| Compound | Space group | Case | Functional | Remark | Result |
|---|---|---|---|---|---|
| NH4Zr2P3O12 | R3c, no. 161 | - | DFT (r2SCAN) | - | energy above hull 0.0 meV/atom; cohesive energy 5.57 eV/atom; density 3.01 g/cm³ |
| monolayer WSi2N4 on AuIn2(111) | - | - | r2SCAN+rVV10 with HSE06 band edges | this method failed a lab check: a barrier's change between two contacts, against spectra | electron barrier 0.862 eV; hole barrier 1.832 eV |
| niobium tungsten molybdenum sulfide (NbW2MoS8) | Pmm2, no. 25 | sheared by +2.4% between the [001] and [100] axes | DFT (r2SCAN) | - | density of states within about 0.4 eV of the Fermi level 0.265 states/eV per atom |
| Yb-Rh-Al compound YbRhAl | Pnma, no. 62 | - | DFT (r2SCAN) | - | states at Fermi level with spin-orbit coupling 1.61 per eV per atom |
| Mg6GaBi | Amm2 | - | DFT (r2SCAN) | - | permittivity at 633 nm (ε1) -29; permittivity at 633 nm (ε2) 25 |
| Ra2LaRuO6 | Fm-3m | - | hybrid DFT (HSE06) | - | calculated band gap 2.35 eV |
| spinel MgY2S4 | Fd-3m, no. 227 | substitutional zirconium on the yttrium site | r2SCAN with HSE06 band edges | further charges may be stable | transition level above valence band (+1/0) 2.21 eV; transition level below conduction band (+1/0) 0.57 eV |
| barium gold indium oxide (BaAuInO4) | P21/c, no. 14 | - | DFT (r2SCAN) | - | net moment 0.00 μB per atom |
| Pd8Ge2Si | C2/m, no. 12 | - | DFT (r2SCAN) | - | field gradient Vzz (Ge) -2.66 ×10²¹ V/m²; field gradient's asymmetry (Ge) 0.45; quadrupole coupling size (Ge) 12.6 MHz; highest NQR line (Ge) 2.07 MHz; field gradient Vzz (Si) -0.76 ×10²¹ V/m²; field gradient's asymmetry (Si) 0.66 |
| bismuth magnesium telluride (Bi4MgTe7) | P-3m1, no. 164 | - | r2SCAN and r2SCAN+rVV10 | - | highest polar longitudinal frequency 234 cm-1 |
| BaMg2ZnSi | I4mm | - | DFT (r2SCAN) | metallic, and in good metals electrons carry most of the heat | bulk over shear modulus 1.32; longitudinal sound speed 4.92 km/s; transverse sound speed 3.02 km/s; mean sound speed 3.33 km/s; Debye temperature 340 K; minimum lattice thermal conductivity 0.72 W/(m K) |
| Ti-Nb compound Ti5Nb | Cm, no. 8 | - | DFT (r2SCAN) | - | density 5.26 g/cm³; energy above competing phases 48 meV/atom; cohesive energy 4.91 eV/atom; states at Fermi level 1.00 per eV per atom |
| α-BaV2P4O14 | - | - | r2SCAN+U | - | calculated least direct gap slope with log volume -2.97 eV; log moment slope with log volume -0.06; hydrostatic bulk modulus 58.3 GPa |
| barium lanthanum telluride (BaLa2Te4) | Cmcm, no. 63 | (0 0 1) facet, a half-occupied layer of BaTe termination above Te, from the bulk band edges | r2SCAN+rVV10 | - | surface ionization energy 5.34 eV |
| OsCsC3O3Cl3 | P21/c, no. 14 | - | DFT (r2SCAN) | - | energy above hull 6 meV/atom; cohesive energy 5.17 eV/atom; density 3.26 g/cm³; formation energy with spin-orbit coupling -1.158 eV/atom |
| zirconium titanium nitride (Zr3Ti3N) | Fd-3m, no. 227 | - | DFT (r2SCAN) | - | mean Bader charge (Zr) 0.88 e; mean Bader charge (Ti) -0.24 e; mean Bader charge (N) -1.93 e |
| magnesium scandium zirconium nitride (MgSc3Zr2N6) | C2/m, no. 12 | - | DFT (r2SCAN) | - | plasma frequency 4.01 eV; rms Fermi velocity 7.26 ×10⁵ m/s; resistivity times mean free path 22.9 ×10⁻¹⁶ Ω m²; lowest plasma frequency 3.11 eV; highest plasma frequency 4.46 eV; resistivity times mean free path along best axis 19.1 ×10⁻¹⁶ Ω m² |
| mercury indium chloride (Hg3In4Cl4) | Amm2, no. 38 | - | hybrid DFT (HSE06) | - | calculated least direct gap 1.11 eV; calculated band gap with spin-orbit coupling 0.83 eV; calculated least direct gap with spin-orbit coupling 1.02 eV |
| YSbO2S | P21/m, no. 11 | - | DFT (r2SCAN) | - | hole mass (at 12° from the normal to the ab plane) 0.43 m_e; hole mass (along b) 1.7 m_e; hole mass (at 12° from a) 3.8 m_e |
| calcium bismuth phosphide (Ca6Bi3P) | C2/m, no. 12 | - | r2SCAN+rVV10 | - | energy above hull 111 meV/atom; cohesive energy 3.48 eV/atom; density 4.30 g/cm³; formation energy with spin-orbit coupling -1.013 eV/atom |
| R-3m HgIn(11-20) on F-43m BAs(110) | - | - | r2SCAN+rVV10 | - | shortest distance across 2.25 Å; interface dipole -1.13 eV |
| silver magnesium nickel chloride (AgMgNiCl6) | C2/c, no. 15 | - | r2SCAN+U | - | mean Bader basin volume (Ag) 17.6 Å³; mean Bader basin volume (Mg) 5.5 Å³; mean Bader basin volume (Ni) 10.0 Å³; mean Bader basin volume (Cl) 26.8 Å³ |
| LiSb3O4Cl2 | Amm2 | +3% biaxial strain in the (100) plane | PBE0 | - | calculated smallest direct gap 4.098 eV; energy relative to the unstrained cell 10.91 meV/atom; mean in-plane stress, positive in tension 3.219 GPa |
| zircon-type VErO4 | - | - | DFT (r2SCAN) | - | vibrational free energy (50 K) 72 meV/atom; vibrational free energy (100 K) 70 meV/atom; vibrational free energy (200 K) 61 meV/atom; vibrational free energy (298 K) 43 meV/atom; vibrational free energy (600 K) -44 meV/atom; vibrational free energy (1000 K) -214 meV/atom |
| YMg2In | P4/mmm | - | DFT (r2SCAN) | - | electrons per atom (filled shells, Y 4d) 2.6; band centre from the Fermi level (filled shells, Y 4d) -1.33 eV; electrons per atom (filled shells, In 5s) 1.4; band centre from the Fermi level (filled shells, In 5s) -5.45 eV; electrons per atom (filled shells, In 5p) 3.0; band centre from the Fermi level (filled shells, In 5p) -1.84 eV |
| Al4Mg2Si5O18 | Cccm, no. 66 | - | DFT (r2SCAN) | - | calculated band gap 5.62 eV |
| Co-Ni compound Co3Ni2 | R-3m, no. 166 | - | DFT (r2SCAN) | - | unscreened plasma energy of free electrons 7.15 eV; least unscreened plasma energy over polarisations 6.40 eV; lowest plasmon 11.85 eV; plasmonic quality −ε1/ε2 at 633 nm 0.55; sunlight absorbed by an opaque piece 28 %; daylight through a 10 nm film 21 % |
| scandium chromium gallium nitride (Sc2Cr4Ga3N3) | C2/c, no. 15 | - | DFT (r2SCAN) | - | volume 12.8 Å³ per atom |
| barium niobium oxide (Ba5Nb4O15) | P-3m1, no. 164 | - | DFT (r2SCAN) | - | electron density of states mass 1.7 m_e; effective density of conduction states at 300 K 5.6e+19 per cm³; distance to the next conduction band 0.04 eV; hole mass 5.3 m_e; hole density of states mass 9.1 m_e; effective density of valence states at 300 K 6.9e+20 per cm³ |
| barium cerium zirconium oxide (Ba4CeZr3O12) | Im-3m, no. 229 | - | DFT (r2SCAN) | - | energy above hull 23 meV/atom; cohesive energy 6.69 eV/atom; density 6.18 g/cm³ |
| monoclinic TaRbO3 | - | - | DFT (r2SCAN) | - | energy of formation -2.86 eV per atom |
| La4Ge2Sb | I-42d, no. 122 | - | DFT (r2SCAN) | - | Curie Weiss temperature 35 K |